r2SCAN meta-GGA run on monoclinic La₂Pd₄Al₃ intermetallic (space group C2/m) finished: unit cell volume = 399.2 Å³, number of atoms in the cell = 18